First-principles data

compound  space group  system  theory  frequency below which heat is carried (50%) [cm-1]  frequency below which heat is carried (90%) [cm-1]
Y<sub>2</sub>FeO<sub>5</sub>  Pnma  at 600 K  r2SCAN+U  59  211
Ca<sub>4</sub>AsPO  I4mm  at 300 K  r²SCAN  55  320
tetragonal PdO  P42/mmc  at 300 K  r²SCAN  100  204
MgGaON  Pca2<sub>1</sub>  at 300 K  r²SCAN  91  224
BaLaAgSe<sub>2</sub>S  Cmcm  at 300 K  r2SCAN+rVV10  39  106
Gd2O3  R-3c  at 600 K  r²SCAN  51  143
Mg<sub>2</sub>TeSe  R3m  at 300 K  r2SCAN+rVV10  43  85
Ga<sub>4</sub>CO<sub>4</sub>  Cmc2<sub>1</sub>  at 300 K  r²SCAN  59  133
Ca<sub>3</sub>CuIrO<sub>6</sub>  C2/c  at 300 K  r²SCAN  61  220
CuFeF<sub>6</sub>  R-3  at 300 K  r2SCAN+U  84  267
smithsonite (ZnCO3)  R-3c  at 300 K  r²SCAN  89  238
In<sub>6</sub>IrO<sub>12</sub>  R-3  at 600 K  r²SCAN  45  190